Simulation summary

Within r²SCAN, Zr4SiC2 (space group Cmcm) is found to have a lowest principal value of ρ_e-ph at 300 K from r2SCAN with any correction for spin-orbit interaction of 34.67 μΩ-cm. Sc5As4Se (space group I4/m) (spin-orbit: if heavy) was studied in r²SCAN, where its lowest principal value of ρ_e-ph at 300 K from r2SCAN with any correction for spin-orbit interaction equals 16.22 μΩ-cm, its ratio of worst-direction to best-direction resistivity in r2SCAN, after any SOC correction equals 1.05, its Ziman resistivity ρ_e-ph at T = 77 K (r²SCAN plus SOC correction, if any) equals 1.66 μΩ-cm, its r2SCAN phonon-limited temperature coefficient of resistivity α at 300 K with any correction for spin-orbit coupling equals 0.389 % per K, its electron Drude lifetime τ_D at T = 300 K from r2SCAN, with spin–orbit correction if any equals 23.8 fs and its plasma frequency ω_p (r²SCAN, with any spin-orbit correction) equals 3.50 eV.